First-principles data

With r2SCAN+rVV10, we obtain for Bi$_{3}$InBa$_{3}$ (Pnma, orthorhombic) a volume per atom of 40.7 Å³ per atom.
With HSE06, we obtain for Sn$_{2}$InBiS$_{5}$ (Cmc2$_{1}$, orthorhombic) a high-frequency dielectric constant ε$_{∞}$ of 10.3, a refr. index of 3.21, an optical anisotropy Δn of 0.337, a below-bandgap Fresnel reflectance of 0.275 and an electronic part of the polarisability (α$_{el}$) of 40.4 Å³ per formula unit.
Calculations on V$_{2}$TiO$_{6}$ (Cm, monoclinic) (at a temperature of 600 K) with r2SCAN+U yield a phonon thermal conductivity of 4.5 W/(m K), an isotopically pure κ$_{ph}$ of 4.5 W/(m K), a κ$_{lat}$ (grain size 100 nm) of 3.4 W/(m K), a thermal diffusivity of the lattice of 1.3 mm²/s, a C$_{V}$ of 3.46 MJ/(m³ K) and a heat-capacity-weighted anharmonic linewidth (% of frequency) of 5.4.
Calculations on La4InC (Cmcm) with r2SCAN (remark: elastically unstable) yield a volumetric mass density of 6.14 g/cm3.
With r2SCAN+rVV10, we obtain for neutral antisite N on the C sublattice (next to 1 H) in a sheet of CuC$_{3}$NH$_{4}$I (40-site supercell) a total spin moment per cell of 1 Bohr magnetons and a largest local magnetic moment (spin contribution) of 0.228 Bohr magnetons.
With r2SCAN, we obtain for Zn$_{2}$Pt$_{8}$Sb (C2/m, monoclinic) a CIE 1976 lightness of 82, a CIELAB a* of 0.00, a b* value of 4 and a C* value in CIELAB color space of 4.
With r2SCAN + SOC, we obtain for holes in the valence band of Cr$_{2}$ZnBaO$_{8}$ (R$\bar{3}$, rhombohedral) a maximum power factor per unit relaxation time (PF/τ) at room temperature of 21 ×10¹⁰ W/(m K² s), a maximum power factor per unit relaxation time (PF/τ) at 600 K of 24 ×10¹⁰ W/(m K² s) and a maximum power factor per unit relaxation time (PF/τ) at 900 K of 23 ×10¹⁰ W/(m K² s).
With r2SCAN, we obtain for ZrAsS (Immm, orthorhombic) a CIE 1976 lightness of 74, a CIELAB a* of -1, a b* value of 4 and a C* value in CIELAB color space of 4.
With rVV10, we obtain for GeO (Pmn2$_{1}$, orthorhombic) (remark: without LO-TO splitting) a highest optical phonon frequency at Γ of 564 1/cm.
With r2SCAN+rVV10, we obtain for Mg$_{3}$K$_{2}$SiAs$_{4}$ (C222, orthorhombic) a volumetric mass density of 3.12 g/cm3, a formation energy ΔE$_{cp}$ relative to the most competing phases of 10 meV per atom and a cohesive energy of the solid of 3.11 eV atom⁻¹.
Calculations on a neutral La vacancy in LaAsTe (Pnma) (La-rich) with r2SCAN+rVV10 yield an unrelaxed E$_{form}$ of 6.73 eV.
Calculations on Sr3TeO6 (P21/c) with r2SCAN yield an average phonon frequency of the Sr atoms of 142 1/cm, an average phonon frequency of the Te atoms of 260 1/cm and an average phonon frequency of the O atoms of 407 1/cm.
With PET-MAD-S 1.6 (machine-learned potential), we obtain for Zn$_{4}$BeSe$_{5}$ (I$\bar{4}$m2, tetragonal) an elastic stiffness coefficient c$_{44}$ of 44.35 GPa, a ν$_{H}$ of 0.275, a longitudinal wave velocity of the polycrystalline aggregate of 4.590 km/s, an isotropic aggregate V$_{S}$ of 2.558 km/s and a θ$_{D}$ from the mean sound velocity of 304.6 K.
Calculations on Hf$_{2}$Si (P$\bar{6}$2m, hexagonal) with r2SCAN+SOC yield a volume per atom of 18.8 Å³ per atom.
Calculations on BiSeI (P2$_{1}$/m, monoclinic) (ε$_{biax}$ = +0.5% in the (100) plane) with LDA yield an electron effective mass m* of 0.22 mₑ.
With r2SCAN, we obtain for the (201) surface of V$_{3}$O$_{5}$B (P2$_{1}$2$_{1}$2, orthorhombic) a r2SCAN molecular adsorption energy of H$_{2}$ of -0.33 eV.